compound	space group	functional	result
Sm3NiGaS7	P63	DFT (r2SCAN)	max. spin moment in a sphere (excl. 4f moments) 1.38 μB; average spin splitting in the highest 1 eV of occupied states 0.022 eV; splitting between spin-up and spin-down bands averaged over the bottom 1 eV of empty states 0.010 eV; total energy of the lowest non-AM ordering minus that of the lowest AM ordering -0.1 meV per magnetic atom
PrCrB4	#55	DFT (r2SCAN)	max. spin moment in a sphere (excl. 4f moments) 1.88 μB; total energy of the lowest non-AM ordering minus that of the lowest AM ordering -246 meV per magnetic atom